DFT results

formula & symmetry & functional & result \\
\hline
BaGd2ZnO5 & Pnma & r²SCAN0 & conventional cell volume 509.8 Å³; number of formula units Z 4 \\
LuAg$_{2}$In & Fm-3m, No. 225 & r2SCAN meta-GGA & conventional cell volume (16 atoms) 322.9 Å³ \\